DFT results

Compound & Symmetry & Case & Theory & Remark & Result \\
\hline
KNO2 & Cm & - & GGA-PBEsol & - & lowest optical phonon at the zone centre (negative if imaginary) 94.52 cm⁻¹ \\
MoAs₂ & C2/m & -0.8% biaxial strain in the (001) plane & PET-MAD-S 1.6 (machine-learned potential) & - & lowest optical phonon at the zone centre (negative if imaginary) 140.1 cm⁻¹ \\
Hf₂Mn₃Ga & R3̄m & -0.5% biaxial strain in the (0001) plane & PET-OMat-S (machine-learned potential) & - & lowest optical phonon at the zone centre (negative if imaginary) 122.7 cm⁻¹ \\
Y6P3TeS2 & C2/m & +2.25% shear strain between [100] and [010] & r²SCAN & - & lowest optical phonon at the zone centre (negative if imaginary) 98.28 cm⁻¹ \\
BaIrSiO6 & P312 & +2% uniaxial strain along [11-20] & GGA-PBEsol & doubtful & lowest optical phonon at the zone centre (negative if imaginary) 81.07 cm⁻¹ \\
Pb₅SnTe₆ & C2/m & - & HISS & - & lowest optical phonon at the zone centre (negative if imaginary) -33.97 cm⁻¹ \\
SnFBr & C2/m & at 6 GPa & rVV10 & - & lowest optical phonon at the zone centre (negative if imaginary) 47.69 cm⁻¹ \\
In₃Al₂Sb₃As₂ & R3m & - & PET-OMat-S (machine-learned potential) & - & lowest optical phonon at the zone centre (negative if imaginary) 26.75 cm⁻¹ \\
W₆GeSi₂ & P6̄2m & - & GGA-PBEsol & - & lowest optical phonon at the zone centre (negative if imaginary) 42.12 cm⁻¹ \\
Au₂AgCo₂Zn₂ & C2/m & - & GGA-PBEsol & doubtful: it relaxed to a cell whose proportions differ from the given one's by over 8% & lowest optical phonon at the zone centre (negative if imaginary) 62.52 cm⁻¹ \\
B₂PSb & R3m & +1.5% biaxial strain in the (0001) plane & GGA-PBEsol & - & lowest optical phonon at the zone centre (negative if imaginary) 145.9 cm⁻¹; mean lattice thermal conductivity at 300 K 121.0 W/(m K); lattice thermal conductivity across the c axis at 300 K 129.9 W/(m K); lattice thermal conductivity along the c axis at 300 K 103.2 W/(m K); mean lattice thermal conductivity at 300 K with a single isotope of each element 142.0 W/(m K) \\
Na₃YP₂O₈ & C2/m & - & SevenNet-0+D3(BJ) (machine-learned potential) & - & lowest optical phonon at the zone centre (negative if imaginary) 29.20 cm⁻¹ \\
TiIr₂Ga & Fm3̄m & - & HSE & - & lowest optical phonon at the zone centre (negative if imaginary) -32.93 cm⁻¹ \\
LaNi4Ge & Cmmm & - & GGA-PBEsol & - & lowest optical phonon at the zone centre (negative if imaginary) 96.82 cm⁻¹; electron-phonon coupling constant λ 0.370; electrons' mean free path at 300 K 4.620 nm \\
corundum-type In₂S₃ & - & +1% biaxial strain in the (10-10) plane & r²SCAN & - & lowest optical phonon at the zone centre (negative if imaginary) 63.69 cm⁻¹ \\
YLuCu₂In₄ & Amm2 & - & MACE-MPA-0 (machine-learned potential) & - & lowest optical phonon at the zone centre (negative if imaginary) 55.23 cm⁻¹ \\
L12 Pt3Ag & Pm-3m & - & GGA-PBEsol & - & lowest optical phonon at the zone centre (negative if imaginary) 125.0 cm⁻¹ \\
rock-salt ZnO & Fm3̄m & +1% uniaxial strain along [001] & GGA-PBEsol & - & lowest optical phonon at the zone centre (negative if imaginary) 198.8 cm⁻¹ \\
Al₂S₃ & I4₁md & - & r²SCAN & - & lowest optical phonon at the zone centre (negative if imaginary) 92.65 cm⁻¹; lattice thermal conductivity along the c axis at 300 K 7.649 W/(m K) \\
FeCo₄Al₃ & P4/mmm & - & GGA-PBEsol & - & lowest optical phonon at the zone centre (negative if imaginary) 125.8 cm⁻¹ \\
AuGaSTe & I2₁2₁2₁ & - & GGA-PBEsol & - & lowest optical phonon at the zone centre (negative if imaginary) -25.35 cm⁻¹ \\
MgSn₃S₂Se₂ & R3̄m & - & PET-OMAD-S (machine-learned potential) & - & lowest optical phonon at the zone centre (negative if imaginary) 44.55 cm⁻¹ \\
MgZn4SeTe4 & Imm2 & - & r²SCAN & - & lowest optical phonon at the zone centre (negative if imaginary) 38.95 cm⁻¹; mean electronic relative permittivity 6.947; long-wavelength refractive index (mean over directions) 2.636 \\
BaAgSn & P6₃/mmc & - & MACE-MPA-0 (machine-learned potential) & - & lowest optical phonon at the zone centre (negative if imaginary) 47.23 cm⁻¹ \\